Computed values

With G₀W₀@r2SCAN, before the exciton, we obtain for LaRhO3 (Pnma) a computed G0W0 band gap without excitonic effects of 1.64 eV.